Computed values

r2SCAN run on tetragonal La₂CoAgN [P4/mmm, no. 123] finished: ε′(633 nm) = 0.81, imaginary relative permittivity (2nk) at 633 nm = 16
LDA run on orthorhombic CTe₂ [Cmce, no. 64] (remark: doubtful: it includes the strain energy of another functional's geometry) finished: energy per atom referenced to the Pa3̄ structure = -28.46 meV per atom
r2SCAN run on triclinic SrLaCuOsO₆ [P1, no. 1] finished: separation of the two highest valence bands in the VBM spin channel = 0.08 eV
r2SCAN run on orthorhombic CoPdS₂ [Pmmm, no. 47] finished: density = 5.40 g/cm^3, formation energy with respect to competing phases = 133 meV per atom, atomisation energy per atom = 4.04 eV/atom, electronic density of states at the Fermi level N(EF) = 0.06 per eV per atom
PBE0 run on rhombohedral TlCrC₂O₆ [R3̄, no. 148], neutral chromium self-interstitial (Crᵢ), supercell of 30 atoms finished: calculated maximum bandgap in the neighbourhood of the Fermi energy = 2.514 eV, calculated gap between the highest occupied and lowest unoccupied levels = 2.514 eV, total spin moment per cell = 15 μ_B, maximum local spin moment = 4.098 μ_B
PBEsol run on InTe, 2D sheet finished: conduction band minimum below the vacuum level = 3.87 eV
r2SCAN+rVV10 with HSE06 band edges run on SnSe₂/Bi₂Te₃ vdW heterojunction (remark: this method failed a lab check: barrier for holes) finished: valence band discontinuity ΔEv (positive if higher in Bi₂Te₃) = 0.772 eV
r2SCAN+rVV10 run on trigonal MnS₂ [P3̄m1, no. 164] finished: ΔE_hull = 0.0 meV per atom, atomisation energy per atom = 4.00 eV/atom, density = 3.62 g/cm^3 [experimental value: MnS2 (hauerite, Pa-3): density 3.5 g/cm³]